Simulation summary

DFT (r2SCAN) gives rhombohedral Hf2Nb2C3 in R-3m a conventional cell volume (hexagonal axes, 21 atoms) of 276.8 Å³. r2SCAN+U gives trigonal Rh2WO6 in P312 a conventional cell volume of 95.31 Å³ and a number of atoms in the cell of 9. DFT (PBEsol) predicts that orthorhombic Ba2TiPbO6 in Amm2 has a conventional cell volume of 287.9 Å³ and a number of formula units Z of 2. DFT (r2SCAN) predicts that rhombohedral TiTa4 in R-3m has a conventional cell volume (hexagonal axes) of 267.3 Å³, a number of formula units Z of 3 and a volume per atom of 17.82 Å³. PET-OMAD-S (machine-learned potential) gives Au in Fm-3m a conventional cell volume of 67.75 Å³, a number of atoms in the cell of 4 and a volume per atom of 16.94 Å³. SevenNet-l3i5 (machine-learned potential) predicts that Sc2O2Te in I4/mmm has a conventional cell volume of 171.6 Å³, a number of atoms in the cell of 10 and a volume per atom of 17.16 Å³. DFT (r2SCAN) predicts that orthorhombic ThSbS in Immm has a conventional cell volume of 334.8 Å³ and a number of atoms in the cell of 12. DFT (PBEsol) predicts that rhombohedral Mg2In3 in R-3m has a conventional cell volume (hexagonal axes, Z = 3) of 352.1 Å³. DFT (r2SCAN) predicts that rhombohedral PtSnS in R3 has a conventional cell volume (hexagonal axes, Z = 48) of 2820 Å³. DFT (r2SCAN) predicts that hexagonal Ca2Pd6As3 in P-62m has a conventional cell volume of 203.5 Å³, a number of formula units Z of 1 and a volume per atom of 18.50 Å³. SevenNet-l3i5 (machine-learned potential) gives trigonal BaCaAg2Zn2 in P-3m1 a conventional cell volume of 157.4 Å³ and a number of formula units Z of 1. MACE-MPA-0 (machine-learned potential) predicts that rhombohedral Cd3ZnSTe3 in R3m has a conventional cell volume (hexagonal axes) of 774.7 Å³ and a number of formula units Z of 3. r2SCAN+U gives monoclinic Mo2O4(P2O7) in Pc a conventional cell volume of 411.3 Å³ and a number of formula units Z of 2. DFT (PBEsol) predicts that cubic TiFe2Si in Fm-3m has a conventional cell volume (Z = 4) of 178.2 Å³. r2SCAN+rVV10 predicts that tetragonal magnesium dioxide in I4/mcm has a conventional cell volume (12 atoms) of 102.4 Å³. DFT (r2SCAN) predicts that tetragonal Li3Mg4Ti2Nb3Ag6Sn2 in P4/mmm has a conventional cell volume (Z = 1) of 355.0 Å³.